DFT results

Within DFT (LDA), sulvanite Cu3VS4 (P-43m) (remark: without LO-TO splitting) is found to have a maximum zone-center phonon frequency (no LO-TO splitting) of 460 cm⁻¹.
Within r²SCAN+rVV10, the cubic ZnSe(110)/tetragonal MnF2(100) interface is found to have an interface separation energy of 0.286 J/m², a d_min (film–substrate) of 2.20 Å and an interface dipole Δ of -0.250 eV.
ML SnSe on a TiS2 electrode was studied in r²SCAN+rVV10, where its unrelaxed work of adhesion equals 0.405 J/m², its interface distance d equals 3.06 Å, its work function Φ of the contact equals 5.91 eV and its vacuum level with the sheet relative to that without it equals -1.04 eV.
Within r²SCAN+U, the yttrium chromium oxide Y3CrO6 (No. 148) (T = 600 K) is found to have a wavenumber below which vibrational modes carry 50% of the heat current of 67 cm⁻¹ and a wavenumber below which vibrational modes carry 90% of the heat current of 168 cm⁻¹.
Within HISS, the copper molybdenum selenide CuMoSe4 (No. 2) is found to have a volume per atom of 20.6 Å^3/atom.
Ba2Sr2Mg4Si3Ge (No. 107) was studied in PET-OMat-S (machine-learned potential), where its aggregate shear-wave velocity V_S equals 2.753 km s⁻¹ and its Debye temperature from elastic constants equals 299.6 K.
Within DFT (PBEsol), the (100) surface of actinium zinc vanadium nitride AcZn2VN4 (No. 121) (10.7 Å thick layer) is found to have a surface energy σ of 1.28 J/m².
MgPtSbO6 (P-31c) was studied in hybrid DFT (HSE06), where its theoretical bandgap energy equals 0.00 eV.
Within DFT (r2SCAN), the (111) surface of intermetallic CaIn (No. 221) (top layer a half layer of In, then Ca) is found to have a surface energy σ of 0.80 J/m².
intermetallic La3AgGa (No. 63) was studied in DFT (r2SCAN), where its K_0 equals 38 GPa.
Within DFT (r2SCAN), intermetallic Zr2VNi9 (No. 123) is found to have an unscreened Drude plasma energy of 2.31 eV, a minimum unscreened plasma energy over polarizations of 1.84 eV, a lowest plasmon energy of 15.15 eV, an α_s (opaque sample) of 38 %, a T_vis of a 10 nm film of 10 % and a spectral width of the hyperbolic regime of 0.00 eV.
In3AlGaPAs4 (No. 5) (-4.5% isotropic strain within the (100) plane) was studied in hybrid DFT (HSE06), where its a-axis lattice constant equals 6.138 Å, its b-axis length equals 28.19 Å, its cell parameter along the c axis equals 5.600 Å, its calculated density equals 5.290 g/cm³, its mean distance to the closest neighbouring atom equals 2.479 Å and its minimum first-shell distance around In equals 2.521 Å.
Within DFT (r2SCAN), Sb-121 Moessbauer spectrometry of YFeSbO6 (No. 149) is found to have a δ_IS (Sb, rel. to InSb) of 8.01 mm/s, a Sb quadrupole interaction eQV_zz of -3.36 mm/s, an electric field gradient V_zz at Sb of 7.65 ×10²¹ V/m² and a quadrupole asymmetry parameter for antimony of 0.07.
intermetallic MgCuIn3 (No. 14) was studied in DFT (r2SCAN), where its shortest Mg–Cu bond length equals 2.77 Å and its shortest Cu–In bond length equals 2.79 Å.
Within r²SCAN+U, SrCo2(HAsO4)(AsO4)(OH)·H2O (No. 14) is found to have an energy offset ΔE to the next same-spin valence band of 0.07 eV.
Within r²SCAN+rVV10, the hexagonal NbAu2(11-20)/cubic PoO2(110) interface is found to have a d_min (film–substrate) of 1.79 Å.